DFT results

Crystal  Space group  Case  Functional  Result
Ca2MnSbO6  P-1  -  r2SCAN+U  valence band effective density of states N<sub>v</sub> at 300 K 2.3e+19 cm^-3; spacing between the uppermost valence band and the next one of like spin 0.24 eV; energy spacing ΔE between the α- and β-spin valence-band tops 1.23 eV
Rb3 Se6 Sr2 U1  C2/m, #12  -  r2SCAN+rVV10  ΔH<sub>f</sub> -1.8 eV atom⁻¹
manganese(II) orthovanadate  No. 2  -  PBEsol  lowest zone-center optical phonon frequency (negative if imaginary) -43.70 cm^-1
Ag3SnF7  Cm  -  r2SCAN  Pugh ratio (K/G) 6.19; speed of sound (longitudinal) 3.48 km s⁻¹; transverse sound velocity 1.27 km s⁻¹; mean sound velocity v<sub>m</sub> 1.44 km s⁻¹; T<sub>Debye</sub> 177 K; κ<sub>min</sub> 0.57 W/mK
MnSiS<sub>4</sub>  No. 12  -  HSE06  computed E<sub>gap</sub> 1.0 eV
Li4FeO(PO4)2  C2/m  -  r2SCAN+U  shortest P–O bond length 1.50 Å; shortest Fe–O bond length 1.81 Å; shortest Li–O bond length 1.81 Å
Al<sub>6</sub>As<sub>5</sub>Sb  No. 156  biaxial ε<sub>∥</sub> = -3%, (0001) plane  PET-OMat-S+D3(BJ) (machine-learned potential)  isotropic average of the lattice thermal conductivity tensor at 300 K 19.22 W/mK; lattice contribution to the thermal conductivity normal to the c axis at 300 K 22.61 W/mK; lattice thermal conductivity κ<sub>L</sub> along c at 300 K 12.43 W/mK; average κ<sub>L</sub> at 300 K (isotopically pure) 19.27 W/mK
HfTa<sub>2</sub>Fe<sub>9</sub>  No. 166  -  r2SCAN  Hf local moment -0.40 μ_B; Ta local moment -0.58 μ_B